{"formula": "LiTlHPO3", "sg": "#5", "xc": "BSE on r²SCAN", "X-ray linear dichroism (XLD) at the lithium K edge [Mb]": 6.57, "BSE core-exciton binding energy of the first Li K-edge peak [eV]": 0.7}